| crystal | space group | theory | remark | result |
|---|---|---|---|---|
| Rh₂Ca₂As | Fdd2 | r2SCAN meta-GGA | - | volume-specific absorption cross-section σ_abs/V of a small sphere in H₂O (400–700 nm) 18 μm²/μm³; volume-specific absorption cross-section σ_abs/V of a small sphere in H₂O (700–1350 nm) 5.6 μm²/μm³ |
| InAgCuCa | F4̄3m | r2SCAN meta-GGA | - | copper 3d occupation number per atom 9.8; occupied Cu 3d band center relative to the Fermi level -2.75 eV; silver 4d occupation number per atom 9.8; occupied Ag 4d band center relative to the Fermi level -5.20 eV; indium 5s occupation number per atom 1.5; occupied In 5s band center relative to the Fermi level -5.64 eV |
| AlB2-type YSi₂(101̄0) grown on cubic CdS(110) | - | r2SCAN+rVV10 | this method failed a lab check: work of separation | interface separation energy 0.70 J/m^2 |
| RuFe₂V | F4̄3m | r2SCAN meta-GGA | - | modulus of elasticity in shear 98.4 GPa; elastic modulus 253 GPa; Poisson's ratio (μ) 0.29; ρ 8.65 g/cm^3; B 197 GPa; AU 0.09 |